Computed values

When YIr2Ge2 (P4/nmm) is calculated with DFT-r2SCAN, the hull distance is 8 meV atom⁻¹, the atomization energy per atom is 6.06 eV/atom, the D(E_F) is 0.45 per eV per atom, the Sommerfeld parameter γ from the bare DOS at E_F is 5.30 mJ/(mol K²), the density ρ is 11.59 g/cm^3 and the formation energy with SOC is -0.822 eV/atom.